{"compound": "LaCo4Al", "space_group": "Cmmm", "method": "PBEsol+DMFT", "Sommerfeld constant [mJ/(mol K²)]": 104.40}
{"compound": "CaFe2Al3", "space_group": "Cmcm, orthorhombic", "method": "DFT (r2SCAN)", "E_above_hull [meV atom⁻¹]": 77, "cohesive energy (E_coh) [eV/atom]": 3.92, "DOS(EF) [per eV per atom]": 0.42, "bare electronic specific heat coefficient γ [mJ/(mol K²)]": 5.94, "density [g/cm3]": 3.67}
{"compound": "Mg3Pd2Au", "space_group": "P4/mmm, tetragonal", "method": "DFT (r2SCAN)", "E_above_hull [meV atom⁻¹]": 5, "cohesive energy (E_coh) [eV/atom]": 3.47, "DOS(EF) [per eV per atom]": 0.33, "bare electronic specific heat coefficient γ [mJ/(mol K²)]": 4.68, "density [g/cm3]": 8.19, "formation energy with SOC [eV/atom]": -0.680}
{"compound": "ZrNi2As2", "space_group": "I4/mmm", "system": "on the lattice of ZrNi2P2", "method": "PBEsol+DMFT", "Sommerfeld constant [mJ/(mol K²)]": 4.860}
{"compound": "Cs3Nb2Br9", "space_group": "P63/mmc, hexagonal", "method": "r2SCAN+rVV10", "isochoric heat capacity CV at T = 50 K [J/(mol K)]": 190, "isochoric heat capacity CV at T = 100 K [J/(mol K)]": 280, "isochoric heat capacity CV at T = 200 K [J/(mol K)]": 328, "isochoric heat capacity CV at T = 298 K [J/(mol K)]": 339, "isochoric heat capacity CV at T = 600 K [J/(mol K)]": 347, "isochoric heat capacity CV at T = 1000 K [J/(mol K)]": 349}
{"compound": "Ca3Ag8Sn", "space_group": "R3m", "method": "DFT (r2SCAN)", "E_above_hull [meV atom⁻¹]": 66, "cohesive energy (E_coh) [eV/atom]": 2.94, "DOS(EF) [per eV per atom]": 0.30, "bare electronic specific heat coefficient γ [mJ/(mol K²)]": 8.5, "density [g/cm3]": 7.15, "formation energy with SOC [eV/atom]": -0.240}
{"compound": "Zr2TiNbN4", "space_group": "P3m1, trigonal", "method": "PBEsol+DMFT", "Sommerfeld constant [mJ/(mol K²)]": 9.048}
{"compound": "AlB2-type TiB2", "space_group": "P6/mmm", "system": "(10-11) surface, 6.1 Å film", "method": "PBEsol+DMFT", "Sommerfeld constant [mJ/(mol K²)]": 2.667}
{"compound": "MgZr2Zn2", "space_group": "Cmmm", "method": "DFT (r2SCAN)", "E_above_hull [meV atom⁻¹]": 51, "cohesive energy (E_coh) [eV/atom]": 3.41, "DOS(EF) [per eV per atom]": 0.72, "bare electronic specific heat coefficient γ [mJ/(mol K²)]": 8.45, "density [g/cm3]": 5.86}
{"compound": "BiCuSnS4", "space_group": "Imma, orthorhombic", "method": "DFT (r2SCAN)", "phonon entropy Sph(50 K) [J/(mol K)]": 34.3, "phonon entropy Sph(100 K) [J/(mol K)]": 89.6, "phonon entropy Sph(200 K) [J/(mol K)]": 180.6, "phonon entropy Sph(298 K) [J/(mol K)]": 243.6, "phonon entropy Sph(600 K) [J/(mol K)]": 361.2, "phonon entropy Sph(1000 K) [J/(mol K)]": 449.4}
{"compound": "Y2Ni3Ge", "space_group": "R-3m, rhombohedral", "method": "DFT (r2SCAN)", "E_above_hull [meV atom⁻¹]": 102, "cohesive energy (E_coh) [eV/atom]": 4.85, "DOS(EF) [per eV per atom]": 0.55, "bare electronic specific heat coefficient γ [mJ/(mol K²)]": 7.74, "density [g/cm3]": 7.42}
{"compound": "La3Rh2Pt7", "space_group": "R-3m, rhombohedral", "method": "DFT (r2SCAN)", "E_above_hull [meV atom⁻¹]": 15, "cohesive energy (E_coh) [eV/atom]": 6.14, "DOS(EF) [per eV per atom]": 0.66, "bare electronic specific heat coefficient γ [mJ/(mol K²)]": 18.6, "density [g/cm3]": 14.45, "formation energy with SOC [eV/atom]": -0.917}